formula  symmetry  method  lowest photon energy with direct absorption coefficient α_dir ≥ 1 μm⁻¹ [eV]  calculated absorption onset relative to the band gap [eV]  lowest photon energy with direct absorption coefficient α_dir ≥ 10 μm⁻¹ [eV]  α at 589 nm (direct transitions only) [per μm]  theoretical maximum power conversion efficiency of a 0.5 μm thick solar cell from direct absorption [%]
orthorhombic SrVO3  Cmcm  r2SCAN+U shifted to the HSE06 gap  3.81  0.33  3.95  0.00  0.3